Calculated properties

Compound & Symmetry & Case & Method & Result \\
\hline
L10 CuAu & - & neutral Au vacancy defect, Au-rich & r2SCAN meta-GGA & unrelaxed formation energy 1.27 eV \\
Mg6Cu16Si7 & Fm-3m & neutral Mg vacancy, Mg-rich & r2SCAN meta-GGA & unrelaxed formation energy 1.51 eV; change of net moment 0.0 μB \\